- IrAgK2Cl6 in P-3m1, #164: HSE06 unit cell volume 290.0 Å³, number of formula units Z 1
- BaNi2Si2 in Cmcm: r²SCAN unit cell volume 394.4 Å³, number of formula units Z 4, volume per atom 19.72 Å³
- SnSi3CGe3 in Cm, #8: PET-MAD-S 1.6 (machine-learned potential) unit cell volume (16 atoms) 314.2 Å³, volume per atom 19.64 Å³
- CoFe8Y3 in R-3m, #166: r²SCAN unit cell volume (hexagonal axes) 562.7 Å³, number of atoms in the cell 36, volume per atom 15.63 Å³
- TlRhNbLi in F-43m, #216: HSE06 unit cell volume 253.1 Å³, number of atoms in the cell 16, volume per atom 15.82 Å³
- InBa3S4Cl in I4/mcm, #140: vdW-DF2 unit cell volume (Z = 4) 1101 Å³, volume per atom 30.57 Å³
- Al6NbTi in C2/m, #12: PET-OMat-S (machine-learned potential) unit cell volume (Z = 2) 255.2 Å³
- Ni4Co3Pt3 in P3m1, #156: PBEsol unit cell volume (Z = 1) 121.6 Å³